With rev-vdW-DF2, we obtain for CdIBr (P3m1) a unit-cell volume of 97.47 Å³ and a number of formula units Z of 1.
Calculations on LiMnNiGe (F-43m) with r2SCAN yield a unit-cell volume (Z = 4) of 196.6 Å³ and a volume per atom of 12.29 Å³.
With r2SCAN, we obtain for Al2PAs (I-42d) a unit-cell volume of 346.8 Å³ and a number of formula units Z of 4.
Calculations on CoRu<sub>2</sub>O<sub>4</sub> (Fd-3m, #227) with r2SCAN+U yield a unit-cell volume (56 atoms) of 618.2 Å³.
Calculations on Nb<sub>4</sub>Al<sub>2</sub>CN (P-3m1, #164) with PBEsol yield a unit-cell volume (8 atoms) of 112.6 Å³ and a volume per atom of 14.07 Å³.
Calculations on Li<sub>2</sub>LaAs<sub>2</sub> (I4/mmm, #139) with PBE yield a unit-cell volume of 199.3 Å³ and a number of formula units Z of 2.
With PBEsol, we obtain for B2 PtAl (Pm-3m) a unit-cell volume of 28.76 Å³ and a number of formula units Z of 1.
With r2SCAN, we obtain for sodium selenoantimonate (Na<sub>3</sub>SbSe<sub>4</sub>) (I-42m, #121) a unit-cell volume of 525.2 Å³ and a number of formula units Z of 2.